r2SCAN predicts that CaSe2O5 (Pbca, no. 61) has a compression modulus of 34 GPa. r2SCAN gives LaAgAl (Imm2, no. 44) a compression modulus of 63 GPa. r2SCAN gives CeSi2 (I41/amd, no. 141) a compression modulus of 80 GPa. r2SCAN gives Y6PdCu5 (Cmmm, no. 65) a compression modulus of 78 GPa. HSE06 gives LaScPt2 (Amm2, no. 38) a compression modulus of 102 GPa. Experiment gives In (I4/mmm) a bulk modulus of 41.1 GPa (300 K). optB86b-vdW gives face-centered tetragonal In a compression modulus of 40 GPa. r2SCAN predicts that Tm2Ni2Sn (P4/mbm, no. 127) has a compression modulus of 100 GPa. r2SCAN predicts that Y4Cu2ZnGa (R-3m) has a compression modulus of 71 GPa. r2SCAN gives Pd8Al (I4/mmm) a compression modulus of 185 GPa. r2SCAN gives Zr5Pt (P4/mmm, no. 123) a compression modulus of 108 GPa. r2SCAN+rVV10 predicts that RbVSe2 (Fddd, no. 70) has a compression modulus of 19 GPa. r2SCAN predicts that Ba4Cu3ScO9 (Pm-3n, no. 223) has a compression modulus of 124 GPa. PET-MAD-S 1.6 (machine-learned potential) predicts that BiSbO4 (Cmmm, no. 65) has a compression modulus of 150 GPa. PET-MAD-S 1.6 (machine-learned potential) gives BaSrHgSn (P4/mmm, no. 123) (superlattice with a 1 + 1 repeat) a compression modulus of 36 GPa. r2SCAN predicts that HfMo3Mn8 (P3m1) has a compression modulus of 119 GPa. r2SCAN predicts that KIn5S8 (C2/m) has a compression modulus of 43 GPa. r2SCAN gives V2W3Mo (C2/m) a compression modulus of 269 GPa. PET-OMAD-S (machine-learned potential) gives HfSn2SiO8 (Cmm2, no. 35) a compression modulus of 215 GPa. PET-OMat-S (machine-learned potential) predicts that Ta5Zr (Cmmm, no. 65) has a compression modulus of 156 GPa. r2SCAN gives Ta2Co3Ge (P63/mmc, no. 194) a compression modulus of 220 GPa. r2SCAN gives Pd4Ag (R-3m, no. 166) a compression modulus of 165 GPa. r2SCAN gives LaFe2Ga2B (P4/mmm, no. 123) a compression modulus of 105 GPa. HSE06 predicts that NbCoCu4 (F-43m) (on the lattice of NbIrCu4) (remark: doubtful) has a compression modulus of 167 GPa. PBEsol predicts that Sc4SbAsS2 (R-3m, no. 166) (superlattice with a 1 + 1 repeat) has a compression modulus of 93 GPa.